DFT results

compound	space group	functional	plasma frequency [eV]	rms Fermi velocity [×10⁵ m/s]	resistivity times mean free path [×10⁻¹⁶ Ω m²]	lowest plasma frequency [eV]	highest plasma frequency [eV]	resistivity times mean free path along best axis [×10⁻¹⁶ Ω m²]
HfRh2Pt8	C2/m	r2SCAN meta-GGA	3.61	2.74	11.9	3.25	4.02	9.71
MgRhPt2	P4/mmm	r2SCAN meta-GGA	6.29	5.88	7.93	5.86	6.50	7.68
V7Mo3Cr2	I4/mmm	r2SCAN meta-GGA	5.03	3.61	7.67	3.65	5.59	6.22
Pt5GaSn	P4/mmm	r2SCAN meta-GGA	4.44	5.22	14.9	4.18	4.57	14.6
Tm$_2$Mo$_2$C$_3$	C2/m, no. 12	r2SCAN meta-GGA	2.71	3.43	25.9	2.06	3.33	17.0
HfMo$_2$	I4/mmm, no. 139	r2SCAN meta-GGA	6.10	6.37	8.70	4.07	6.90	6.84
Sr$_3$In$_7$Ga$_4$	C2/m, no. 12	r2SCAN meta-GGA	4.07	6.98	22.5	3.41	4.46	18.7
ordered In$_{0.4}$Ga$_{0.4}$Al$_{0.2}$	P4/mbm, no. 127	r2SCAN meta-GGA	8.28	11.5	8.80	8.09	8.64	8.27